First-principles data

Crystal & Symmetry & Method & E$_{hull}$ [meV atom⁻¹] & Cohesive energy of the solid [eV/atom] & Electronic DOS g(E$_F$) [per eV per atom] & γ$_{band}$ [mJ/(mol K²)] & Crystal density [g/cm³] & Formation energy E$_f$ calculated with spin–orbit coupling (SOC) [eV/atom] \\
\hline
HfTaSe$_4$ & C2/m & r²SCAN+rVV10 & 44 & 5.50 & 0.34 & 4.80 & 7.96 & -1.195 \\